- Mg6AgGa5 [Cmmm]: DFT-r2SCAN total spin moment 0.00 μB per formula unit
- B1 PuSb: mBEEF (remark: other calculations of this phase find no net moment) magnetic moment 5.02 μB/formula unit
- CoFeF6 [Imma]: r²SCAN+U total spin moment 1.00 μB/formula unit
- C8H10Cl2MnN4O2 [C2/c]: r²SCAN+rVV10 magnetic moment 0.00 μB/formula unit
- SrCa2Zn [P4mm]: DFT-r2SCAN M_tot 0.00 μB per formula unit
- LaNi2Au3Sb4 [Pc]: r²SCAN+rVV10 M_tot 0.00 μB per formula unit
- AgCo [P-6m2]: DFT-PBEsol (remark: another spin order may be lower) magnetic moment per formula unit 1.70 μB
- NiTeI [P42/mmc]: DFT-r2SCAN (remark: the magnetic order is undecided) net magnetic moment 0.00 μB/formula unit
- LuBiS3 [R3c]: DFT-HSE06 total magnetic moment per formula unit 0.00 μB
- RbGdO2 [R-3m]: DFT-r2SCAN magnetic moment 0.00 μB per formula unit
- Cu7Mn2O8 [P-1]: DFT-r2SCAN net moment per formula unit 0.00 μB
- NaCuMnTe2 [R3m]: DFT-r2SCAN magnetic moment 0.00 μB per formula unit